r²SCAN predicts that YAm4N5 in I4/m has a minimum Am–N interatomic distance of 2.48 angstrom and a minimum Y–N interatomic distance of 2.48 angstrom.
r²SCAN gives the 99Ru Mössbauer effect in cubic RuNiNb6 in Pm-3 a Ru IS vs. Ru metal of 0.20 mm/s and a Ru quadrupole coupling constant of 0.00 mm/s.
HSE06 gives trigonal ZnCdBe2Te4 in P3m1 a calculated density of 5.422 g/cc, a mean distance to the closest neighbouring atom of 2.541 angstrom, an a of 4.206 angstrom, a unit cell dimension c of 14.12 angstrom and an average nearest-neighbor distance at the 4-coordinate Cd site of 2.765 angstrom.
r²SCAN gives orthorhombic AuCuSb2 in Amm2 a bulk elastic modulus of 67 GPa.
r2SCAN+rVV10 predicts that monoclinic Pd2IrSr8 in C2/m has a Pd–Pd nearest-neighbor distance of 2.84 angstrom, a minimum Sr–Ir interatomic distance of 2.86 angstrom and a minimum Sr–Pd interatomic distance of 2.98 angstrom.
HSE06 predicts that a random substitutional alloy of Sc2Te2.688Se0.312 in Fddd has a calculated band gap of 0.65 eV.
r2SCAN+rVV10 gives orthorhombic PbSr2BaBr8 in Pmmm an electron effective mass along a of 0.75 m_0, an electron mass parallel to the b-axis of 1.1 m_0 and an electron effective mass along the c axis of 14 m_0.
PBEsol gives the point defect F_O in monoclinic BaRb2O2 in C2/m (1 in 14) a calculated energy of the lowest unoccupied state relative to the highest occupied state of 0.000 eV.